Computed values

| crystal | symmetry | theory | energy of the first 4f→5d absorption band of Ce³⁺ [eV] | Ce³⁺ 5d → 4f emission band position [eV] |
|---|---|---|---|---|
| Gd₇LuO₂₄Si₆ | R3, rhombohedral | r2SCAN+U ΔSCF, scaled to measurement | 3.80 | 3.48 |